Calculations on Pd$_{2}$CuAl (space group P4/mmm) with TM yield an enthalpy of formation of -0.60 eV per atom.